DFT results

[DFT-PBEsol] Mg2LaZn4 (I4/mmm): unit-cell volume (Z = 2) = 264.1 Å³
[DFT-PBEsol] CuPt-ordered In0.5Ga0.5Sb (R3m): unit cell volume (hexagonal axes, 12 atoms) = 379.2 Å³
[SCAN] CoW (P-6m2): cell volume = 26.03 Å³, number of formula units Z = 1, volume per atom = 13.02 Å³
[DFT-r2SCAN] AlFe2Pt3 (Pmmm): unit cell volume = 84.24 Å³, number of atoms in the cell = 6
[DFT-r2SCAN] Ag3SbSn2 (P6_3/mmc): unit cell volume = 280.7 Å³, number of formula units Z = 2, volume per atom = 23.39 Å³
[DFT-r2SCAN] Ca3NiP4 (Immm): conventional cell volume = 333.1 Å³, number of atoms in the cell = 16
[DFT-r2SCAN] AlNbO5Rb2 (P-6m2): cell volume V (Z = 2) = 286.6 Å³
[DFT-PBEsol] Ag2Ba2CS (P-6m2): unit cell volume = 138.2 Å³, number of formula units Z = 1